DFT results

BaZnSe2 (Pmc21) | r²SCAN+rVV10 | barium 5p occupation number per atom: 6.0 | occupied Ba 5p band centre relative to the VBM: -12.02 eV | zinc 3d occupation number per atom: 10 | occupied Zn 3d band centre relative to the VBM: -6.41 eV | selenium 4p occupation number per atom: 5.3 | occupied Se 4p band centre relative to the VBM: -1.54 eV
BiNiO3 (P21/m) | r²SCAN+U | oxygen 2p occupation number per atom: 5.0 | occupied O 2p band centre relative to the VBM: -3.15 eV